DFT results

According to PBE force theorem, rhombohedral La2NiMnO6 (R-3) (transition: Curie) has a Curie–Weiss temperature from the magnetic force theorem of 258 K. Measurements on LaMn0.5Ni0.5O3 (alloy, orthorhombic, Pnma) find a Curie-Weiss temperature of 300 K.

At the PBE force theorem level, Mn2Co4GaAs (P4/mmm) (transition: Curie) shows a Curie–Weiss temperature from the magnetic force theorem of 903 K, a force-theorem magnon bandwidth of 622 meV and a D_sw (magnetic force theorem) of 624 meV Å².